| Crystal | Space group | System | Theory | Remark | Result |
|---|---|---|---|---|---|
| pyroxene ZnCaGe2O6 | - | (11-1) surface plane, Ge-terminated, with O beneath | r2SCAN | - | height of occupied surface states above the valence-band maximum (VBM) 0.16 eV; isotropic surface stress f (tensile positive) -0.7 N/m |
| BiHgRbBr6 | P312 | (11-20) surface plane, 3.7 Å film | mBEEF | - | surface electron affinity (EA) 3.77 eV |
| mawbyite (PbFe2As2O10H2) | - | (20-1) surface plane, O-terminated, with O, As, H and O beneath, from the bulk band edges | r2SCAN+U | - | surface electron affinity (EA) 6.23 eV |
| R-3m PdCoO2(01-12) on Immm Li2PdO2(001) | - | - | r2SCAN+rVV10 | this method failed a lab check: work of separation | separation work 0.85 J/m² |